DFT results

crystal & symmetry & functional & plasma frequency [eV] & Fermi velocity v$_F$ (rms) [×10⁵ m/s] & product of resistivity and mean free path [×10⁻¹⁶ Ω m²] & lowest Drude plasma frequency [eV] & plasma frequency along the direction where it is highest [eV] & resistivity–mean free path product along the best axis [×10⁻¹⁶ Ω m²] \\
\hline
In$_4$Ca & C2/m & DFT (r2SCAN) & 3.45 & 6.70 & 29.9 & 2.86 & 3.87 & 25.4 \\
ordered Au$_7$Sb$_{0.5}$As$_{0.5}$ & Amm2 & DFT (r2SCAN) & 5.31 & 8.50 & 15.7 & 4.90 & 5.73 & 14.1 \\
RhFeV$_4$ & P4/mmm & DFT (r2SCAN) & 3.44 & 2.81 & 13.6 & 2.90 & 3.68 & 11.3 \\
Ga$_2$Co$_5$Mn & I4/mmm & DFT (r2SCAN) & 4.91 & 6.35 & 13.6 & 4.69 & 5.02 & 12.9 \\